Calculated properties

PBEsol predicts that Fe6PbSi [R-3m] has a unit cell volume (hexagonal axes, Z = 3) of 291.4 Å³ and a volume per atom of 12.14 Å³.
PBEsol gives MgCd2HgSeTe3 [P1] (remark: doubtful: it relaxed to a cell whose proportions differ from the given one's by over 8%) a unit cell volume of 520.9 Å³ and a number of atoms in the cell of 16.
r²SCAN predicts that MgNi3P2 [C2/m] has a unit cell volume of 448.6 Å³ and a number of formula units Z of 6.
r²SCAN predicts that ZrCoPd2 [Pc] has a unit cell volume of 1089 Å³ and a number of formula units Z of 18.
MACE-MPA-0 (machine-learned potential) predicts that Nb5N6 [P63/mcm] has a unit cell volume (Z = 2) of 248.8 Å³ and a volume per atom of 11.31 Å³.
PBEsol predicts that BaNiSe3 [P63/mmc] has a unit cell volume (10 atoms) of 229.3 Å³.
LDA predicts that B2 TiNi [Pm-3m] has a unit cell volume (Z = 1) of 25.37 Å³ and a volume per atom of 12.69 Å³.
r²SCAN+rVV10 predicts that SrBi2S4 [R-3m] has a unit cell volume (hexagonal axes) of 556.8 Å³ and a number of formula units Z of 3.
PET-OMat-S (machine-learned potential) gives AgAuPdSn [Pmn21] a unit cell volume of 146.0 Å³, a number of formula units Z of 2 and a volume per atom of 18.25 Å³.
PBEsol predicts that CaGeTe2 [Imma] has a unit cell volume (Z = 8) of 919.2 Å³.
r²SCAN gives Co2NiPt3Cu6 [C2/m] a unit cell volume (Z = 2) of 303.1 Å³.
r²SCAN+rVV10 gives SnGe2Sb [P-3m1] a unit cell volume of 2057 Å³ and a number of atoms in the cell of 80.
rVV10 gives C10H7I2NO3S [P-1] a unit cell volume (48 atoms) of 619.5 Å³ and a volume per atom of 12.91 Å³.
OFR2 gives LuCrB4 [Cmmm] a unit cell volume (24 atoms) of 222.8 Å³ and a volume per atom of 9.284 Å³.
SevenNet-0 (machine-learned potential) gives Hf2InC [R3m] a unit cell volume (hexagonal axes, 12 atoms) of 215.3 Å³ and a volume per atom of 17.94 Å³.
r²SCAN gives Mn [I4/mmm] a unit cell volume (2 atoms) of 29.84 Å³.
r²SCAN predicts that Ti5In2Sn [I4/mmm] has a unit cell volume (16 atoms) of 298.1 Å³.
r²SCAN predicts that Ba3Mg2Ag4 [C2/m] has a unit cell volume (18 atoms) of 554.4 Å³ and a volume per atom of 30.80 Å³.
r²SCAN gives LaAu3C3 [P-3m1] a unit cell volume of 982.2 Å³, a number of formula units Z of 8 and a volume per atom of 17.54 Å³.
r²SCAN predicts that Ti5NbN4 [Pmmm] has a unit cell volume of 115.1 Å³ and a number of formula units Z of 1.
r²SCAN+rVV10 predicts that BCN [Pm] has a unit cell volume of 104.9 Å³ and a number of formula units Z of 4.
PBEsol gives MgPbSe2 [C2/m] a unit cell volume of 590.2 Å³ and a number of formula units Z of 6.
PBEsol gives Nb5Mo4 [I4/mmm] a unit cell volume (Z = 2) of 295.8 Å³.
MACE-MPA-0+D3(BJ) (machine-learned potential) predicts that In6As5Sb [P3m1] has a unit cell volume of 356.5 Å³, a number of formula units Z of 1 and a volume per atom of 29.71 Å³.